Formula; Space group; Case; experimental value; Method; Remark; Result
Mg₂Rh₃Sn; Cmmm; -; -; DFT (r2SCAN); -; "interband imaginary permittivity ε″ at 0.5 eV 24; interband imaginary permittivity ε″ at 0.75 eV 26; interband imaginary permittivity ε″ at 1 eV 26; interband imaginary permittivity ε″ at 1.25 eV 24; interband imaginary permittivity ε″ at 1.5 eV 23; interband imaginary permittivity ε″ at 2 eV 18"
GaGeSb₂; R-3m; -; -; PET-OMat-S (machine-learned potential); -; lowest optical phonon frequency at Γ (imaginary shown as negative) 85.48 cm-1
BaAg₂SnSe₂S₂; C2; -; -; r2SCAN+rVV10; -; "average on-site harmonic force constant for silver 56 N/m; average on-site harmonic force constant for barium 55 N/m; average on-site harmonic force constant for tin 217 N/m; average on-site harmonic force constant for selenium 104 N/m; average on-site harmonic force constant for sulfur 108 N/m"
C20H16Cl4Cu4As4; P-1; -; -; DD-RSH-CAM; -; calculated electronic band gap 2.99 eV
(001)-oriented Yb₂Ge surface; Pnma; Yb termination above Ge; -; DFT (r2SCAN); -; work function φ 2.81 eV
Sc₃Co₇Ga₂; R-3m; -; -; DFT (r2SCAN); -; "Bader partial charge averaged over Sc sites 1.54 e; Bader partial charge averaged over Co sites -0.60 e; Bader partial charge averaged over Ga sites -0.21 e"
(010)-oriented PdF₄ surface; Fdd2; half a plane of F termination above half a plane of F and Pd, from the bulk band edges; -; DFT (r2SCAN); The electron affinity lies outside the usual range, so it may be wrong; E_vac − E_CBM 9.65 eV
bodieite (Bi₂(SO₄)(TeO₃)₂); -; -; -; DFT (r2SCAN); -; "mean Bader atomic volume of bismuth 18.2 Å³; mean Bader atomic volume of tellurium 18.1 Å³; mean Bader atomic volume of sulfur 3.6 Å³; mean Bader atomic volume of oxygen 14.8 Å³"
cubic KNbO₃; -; uniaxially strained by +1% along [001]; -; HISS; -; "calculated direct gap Eg,dir 4.274 eV; median ħω of optical transitions 7.490 eV"
NbAl6; C2/m; -; -; DFT (PBEsol); -; average of the 12 shortest interatomic distances from the Nb site 2.829 angstrom
C₆H₁₂AgN₂O₈; P-1; (001) in-plane biaxial strain of -2.4%; -; rVV10; -; volume 9.1 A^3/atom
ZnInGaO4; Cmcm; Sm on In's site, in the growth that favours it most; -; r2SCAN with HSE06 band edges; -; ΔEf(q = 0) with the Fermi energy at the VBM 0.74 eV
LaPt₂Cu; R-3m; -; -; DFT (r2SCAN); -; maximum ρλ over the transport axes 23.6 ×10⁻¹⁶ Ω m²
ZrTa₃O₆; R-3; -; -; BLYP; doubtful: it includes the strain energy of another functional's geometry; ΔEf -2.76 eV atom⁻¹
La₅Bi₂Th₃SbO₈Te; P4mm; temperature: 300; -; Boltzmann equation in r2SCAN; -; "Tr(κL)/3 at room temperature from DFT (r2SCAN) and the Boltzmann transport equation 5.31 W/m·K; lattice thermal conductivity along the least conductive direction at room temperature (r2SCAN) 1.33 W/m·K; maximum-to-minimum directional phonon thermal conductivity ratio at room temperature from the r²SCAN functional 5.5; mean relative phonon linewidth at room temperature (r2SCAN) 1.7 %; off-diagonal share of the lattice thermal conductivity at room temperature from r2SCAN Boltzmann transport 4.24 %"
(100)-oriented Ba(BF₄)₂ surface; C2/m; F termination above B; -; DFT (r2SCAN); -; outward relaxation of surface F atoms relative to the slab center -0.02 angstrom
TlBa₂AcF₈; I-4m2; -; -; DFT (r2SCAN); -; calculated electronic band gap 5.45 eV
F-43m ZnS(100) on Cmc21 K2Se3(010); -; -; -; r2SCAN+rVV10; -; "work of separation (WoS) 0.77 J/m2; shortest film–substrate distance 2.41 angstrom; interface dipole potential 2.13 eV"
Mg₂Pt₅In; Pbam; -; -; DFT (r2SCAN); -; "CIELAB lightness L* 86; a* -1; b* value 5; metric chroma C*ab 5"
AgInS₂; P3m1; -; -; r2SCAN+rVV10; -; "volume-normalized absorption cross section of a small nanosphere in water (400–700 nm) 3.9 μm²/μm³; volume-normalized absorption cross section of a small nanosphere in water (700–1350 nm) 2.0 μm²/μm³"
Rb₂CaUSe₄; P2/m; -; -; r2SCAN+rVV10; -; "absolute value of the spin moment μS at the U site (SOC included) 1.88 μ_B; net spin magnetic moment including spin–orbit interaction 1.91 μB per formula unit"
Lu₂O₂(O₂); C2/m; F replacing O (F_{O}), crystallographic site 4i, (x, y, z) = (0.15, 0, 0.85); -; r2SCAN with HSE06 band edges; -; "(1+/1-) transition level above the valence band 1.85 eV; (1+/1-) transition level below the conduction band 4.08 eV"
CsRbAs; Pmma; -; -; r2SCAN+rVV10; -; calculated E_CBM − E_VBM in the gapped spin channel 0.33 eV
CsCeAgS3; Cmcm; -; -; r2SCAN+rVV10; -; ΔEf -1.55 eV atom⁻¹
ZrTiCu; P4/nmm; -; -; r2SCAN+SOC; -; density of electronic states g(E) within roughly 0.2 eV on either side of the Fermi level 0.621 states/eV per atom
CoTi₄(PO₄)₆; R-3; -; -; r2SCAN+U; -; volume 12.5 A^3/atom
Ni₂Ag₂In₅Bi; P3m1; -; -; r2SCAN+SOC; -; density of electronic states g(E) within roughly 0.4 eV on either side of the Fermi level 0.405 states/eV per atom
CoPt; Pmma; -; CoPt (P4/mmm): density = 15.7 g/cm³ (permanent-magnet alloy, 76.7 wt% Pt); DFT (r2SCAN); not the ground state; "lattice parameter a 4.303 angstrom; cell parameter along the b axis 2.698 angstrom; c-axis length 4.630 angstrom; volumetric mass density 15.69 g/cm^3; mean nearest-neighbour distance 2.604 angstrom"
Zn₇Se₅Te₂; R3m; -; -; hybrid DFT (HSE06); -; calculated electronic band gap 1.51 eV
monoclinic Fe₄Al₁₃; -; -; -; hybrid DFT (HSE06); -; volume 14.8 A^3/atom
(10-17)-oriented Li₆LaAs₃ surface; R-3m; -; -; DFT (r2SCAN); -; specific surface energy 0.69 J/m2
Rb₂PdSSe; C2/m; C2/m-type order, 100% pairs of dissimilar atoms; -; hybrid DFT (HSE06); -; volume 28.2 A^3/atom